Computed values

Calculations on triclinic Sr$_5$La$_3$Mn$_4$W$_4$O$_{24}$ (P1, No. 1) with DFT-HSE06 yield a calculated bandgap energy of 1.14 eV.

With DFT-HSE06, we obtain for (H3O)Fe(H5O2)F5·2H2O (Pc) a calculated bandgap energy of 5.19 eV.